Computed values

YAM (Y4Al2O9)
functional: r2SCAN
heat capacity at constant volume (50 K): 36 J/(mol K)
heat capacity at constant volume (100 K): 111 J/(mol K)
heat capacity at constant volume (200 K): 222 J/(mol K)
heat capacity at constant volume (298 K): 280 J/(mol K)
heat capacity at constant volume (600 K): 344 J/(mol K)
heat capacity at constant volume (1000 K): 363 J/(mol K)

SrAgSn2 (No. 63)
functional: r2SCAN
energy above the hull (EAH): 65 meV per atom
E_coh per atom: 3.20 eV per atom
density of states at the Fermi level: 0.39 per eV per atom
unrenormalised electronic heat capacity coefficient: 3.68 mJ/(mol K²)
mass density: 6.69 g/cc
formation energy with SOC: -0.400 eV per atom

Ta4CuGe (No. 124)
functional: r2SCAN
energy above the hull (EAH): 75 meV per atom
E_coh per atom: 6.78 eV per atom
density of states at the Fermi level: 0.79 per eV per atom
unrenormalised electronic heat capacity coefficient: 11.16 mJ/(mol K²)
mass density: 14.58 g/cc
formation energy with SOC: -0.188 eV per atom

LaPd3Al2 (P6/mmm)
functional: r2SCAN
energy above the hull (EAH): 15 meV per atom
E_coh per atom: 4.80 eV per atom
density of states at the Fermi level: 0.50 per eV per atom
unrenormalised electronic heat capacity coefficient: 7.02 mJ/(mol K²)
mass density: 7.75 g/cc

Sr2ZnGe2 (No. 12)
functional: r2SCAN
energy above the hull (EAH): 68 meV per atom
E_coh per atom: 3.16 eV per atom
density of states at the Fermi level: 0.07 per eV per atom
unrenormalised electronic heat capacity coefficient: 0.85 mJ/(mol K²)
mass density: 5.09 g/cc

Sr2LaIn2Sb4 (No. 12)
functional: r2SCAN+rVV10
energy above the hull (EAH): 106 meV per atom
E_coh per atom: 3.59 eV per atom
density of states at the Fermi level: 0.48 per eV per atom
unrenormalised electronic heat capacity coefficient: 10.17 mJ/(mol K²)
mass density: 5.83 g/cc
formation energy with SOC: -0.856 eV per atom

a-Co57Ni27B16
functional: r2SCAN
remark: a learned potential made the glass; some cells are partly ordered
phonon entropy at 300 K: 3.19 k_B per atom
zero-point energy (ZPE): 45.5 meV per atom

(100)-oriented Bi2CuO4 surface (No. 139), thickness t = 5.9 Å
functional: PBEsol+DMFT
γ: 5.068 mJ/(mol K²)

SrLa7Mn8O24 (No. 221)
functional: r2SCAN+U
energy above the hull (EAH): 27 meV per atom
density of states at the Fermi level: 0.07 per eV per atom
unrenormalised electronic heat capacity coefficient: 6.8 mJ/(mol K²)
mass density: 6.61 g/cc

VRu3Te6 (R-3)
functional: PBEsol+DMFT
γ: 12.18 mJ/(mol K²)

ordered TiGe0.125Si0.875 (No. 2)
functional: r2SCAN
energy above the hull (EAH): 8 meV per atom
E_coh per atom: 5.40 eV per atom
density of states at the Fermi level: 0.24 per eV per atom
unrenormalised electronic heat capacity coefficient: 1.16 mJ/(mol K²)
mass density: 4.55 g/cc

Y3Pd2Zn9 (Immm)
functional: r2SCAN
energy above the hull (EAH): 12 meV per atom
E_coh per atom: 2.92 eV per atom
density of states at the Fermi level: 0.49 per eV per atom
unrenormalised electronic heat capacity coefficient: 16.2 mJ/(mol K²)
mass density: 7.27 g/cc

Ag2SbSiTe4 (No. 42)
functional: r2SCAN+rVV10
energy above the hull (EAH): 142 meV per atom
E_coh per atom: 2.97 eV per atom
density of states at the Fermi level: 0.19 per eV per atom
unrenormalised electronic heat capacity coefficient: 3.68 mJ/(mol K²)
mass density: 5.75 g/cc
formation energy with SOC: 0.031 eV per atom

SrMg2As2 (No. 164)
functional: r2SCAN+rVV10
heat capacity at constant volume (50 K): 32.0 J/(mol K)
heat capacity at constant volume (100 K): 75.0 J/(mol K)
heat capacity at constant volume (200 K): 107.5 J/(mol K)
heat capacity at constant volume (298 K): 116.5 J/(mol K)
heat capacity at constant volume (600 K): 122.5 J/(mol K)
heat capacity at constant volume (1000 K): 124.0 J/(mol K)

ordered Hf1.5Zr0.5C (No. 166)
functional: r2SCAN
energy above the hull (EAH): 44 meV per atom
E_coh per atom: 7.40 eV per atom
density of states at the Fermi level: 0.57 per eV per atom
unrenormalised electronic heat capacity coefficient: 3.99 mJ/(mol K²)
mass density: 10.87 g/cc
formation energy with SOC: -0.733 eV per atom

Sr2Cu6Zn3 (No. 167)
functional: r2SCAN
energy above the hull (EAH): 59 meV per atom
E_coh per atom: 2.94 eV per atom
density of states at the Fermi level: 0.43 per eV per atom
unrenormalised electronic heat capacity coefficient: 11.0 mJ/(mol K²)
mass density: 6.63 g/cc

LaRhZn (No. 189)
functional: r2SCAN
energy above the hull (EAH): 22 meV per atom
E_coh per atom: 4.30 eV per atom
density of states at the Fermi level: 0.45 per eV per atom
unrenormalised electronic heat capacity coefficient: 3.21 mJ/(mol K²)
mass density: 8.23 g/cc

Hf5Co4Cu (No. 123)
functional: r2SCAN
energy above the hull (EAH): 19 meV per atom
E_coh per atom: 5.81 eV per atom
density of states at the Fermi level: 0.43 per eV per atom
unrenormalised electronic heat capacity coefficient: 10.1 mJ/(mol K²)
mass density: 12.3 g/cc
formation energy with SOC: -0.355 eV per atom

Ca2ZnFeO6 (No. 148)
functional: r2SCAN+U
energy above the hull (EAH): 119 meV per atom
density of states at the Fermi level: 0.41 per eV per atom
unrenormalised electronic heat capacity coefficient: 9.6 mJ/(mol K²)
mass density: 4.56 g/cc

CaPd2GeP (No. 42)
functional: PBEsol+DMFT
γ: 4.300 mJ/(mol K²)

NiPd6Pt2 (No. 12)
functional: r2SCAN
energy above the hull (EAH): 24 meV per atom
E_coh per atom: 4.54 eV per atom
density of states at the Fermi level: 1.07 per eV per atom
unrenormalised electronic heat capacity coefficient: 22.68 mJ/(mol K²)
mass density: 13.68 g/cc
formation energy with SOC: -0.029 eV per atom

AgAuGa2O4 (No. 187)
functional: r2SCAN
heat capacity at constant volume (50 K): 33.6 J/(mol K)
heat capacity at constant volume (100 K): 72.8 J/(mol K)
heat capacity at constant volume (200 K): 128.8 J/(mol K)
heat capacity at constant volume (298 K): 158.4 J/(mol K)
heat capacity at constant volume (600 K): 187.2 J/(mol K)
heat capacity at constant volume (1000 K): 195.2 J/(mol K)

Ca6Pt5Ag (Cmmm)
functional: r2SCAN
energy above the hull (EAH): 37 meV per atom
E_coh per atom: 4.49 eV per atom
density of states at the Fermi level: 0.17 per eV per atom
unrenormalised electronic heat capacity coefficient: 4.8 mJ/(mol K²)
mass density: 8.57 g/cc
formation energy with SOC: -0.789 eV per atom

MgMnP4O12 (No. 15)
functional: r2SCAN+U
heat capacity at constant volume (50 K): 40 J/(mol K)
heat capacity at constant volume (100 K): 110 J/(mol K)
heat capacity at constant volume (200 K): 218 J/(mol K)
heat capacity at constant volume (298 K): 283 J/(mol K)
heat capacity at constant volume (600 K): 380 J/(mol K)
heat capacity at constant volume (1000 K): 419 J/(mol K)